Calculated properties

Within HISS, 3R-CuInO₂ is found to have a lowest optical phonon frequency at Γ (imaginary shown as negative) of 128.7 cm-1.
NiRh₄ [Immm] was studied in r²SCAN, where its mean atomic volume equals 13.2 Å³/atom.
CoPtF₆ [P3̄1c] was studied in HSE, where its computed largest spacing between adjacent energy levels near the Fermi level equals 3.590 eV, its computed energy gap between occupied and unoccupied states equals 3.590 eV and its largest local spin magnetic moment μ_spin equals 2.743 μB.
Within GGA-PBEsol, Hf₂N₂O [I4/mmm] is found to have a bulk modulus B0 of 170 GPa.